DFT results

formula; space group; case; functional; result
Sn3Pd12Sc; P4/mmm; -; r2SCAN; "energy above hull 0.0 meV/atom; cohesive energy 4.53 eV/atom; states at Fermi level 0.18 per eV per atom; unenhanced Sommerfeld coefficient 6.9 mJ/(mol K²); density 10.93 g/cm³; formation energy with spin-orbit coupling -0.589 eV/atom"
Rh6Ti5Ge; P2/m; -; r2SCAN; "energy above hull 23 meV/atom; cohesive energy 5.81 eV/atom; states at Fermi level 0.35 per eV per atom; unenhanced Sommerfeld coefficient 9.8 mJ/(mol K²); density 8.86 g/cm³"
BaYNiO4; Pnma; -; PET-OMat, harmonic, at constant volume, on a structure that the potential relaxed and DFT didn't; harmonic heat capacity at 298 K by a learned potential 149.8 J/(mol K)
ordered Mn3Ge0.5Si0.5; P4/mmm; -; r2SCAN; "energy above hull 0.0 meV/atom; cohesive energy 3.71 eV/atom; states at Fermi level 0.43 per eV per atom; unenhanced Sommerfeld coefficient 4.08 mJ/(mol K²); density 7.19 g/cm³"
Ga7Ni8Ge; R3; double counting: fixed, bands: r2scan, kelvin: 600; r2SCAN+DMFT at 600 K with a fixed double counting; "magnetic ions' share of the states at the poorer edge of the gap by DMFT, taken as 0 if there is no gap or a wide band sets it 0.00 %; electronic heat capacity coefficient by DMFT 8 mJ/(mol K²)"
PaLaPbO2; I4mm; -; r2SCAN; "energy above hull 0.0 meV/atom; cohesive energy 6.40 eV/atom; states at Fermi level 0.72 per eV per atom; unenhanced Sommerfeld coefficient 8.45 mJ/(mol K²); density 9.50 g/cm³; formation energy with spin-orbit coupling -2.673 eV/atom"
ordered Mg0.5Zn0.5S; Cm; -; r2SCAN; "vibrational entropy (50 K) 5.0 J/(mol K); vibrational entropy (100 K) 16.2 J/(mol K); vibrational entropy (200 K) 38.0 J/(mol K); vibrational entropy (298 K) 54.8 J/(mol K); vibrational entropy (600 K) 87.4 J/(mol K); vibrational entropy (1000 K) 112.4 J/(mol K)"
HfZrN2; R-3m; -; r2SCAN, harmonic; "ratio of the lowest phonon gap's upper edge to its lower (1 if there is no gap) by r2SCAN 2.09; zero-point energy by r2SCAN 59.9 meV per atom; vibrational entropy at 298 K by r2SCAN 85.2 J/(mol K)"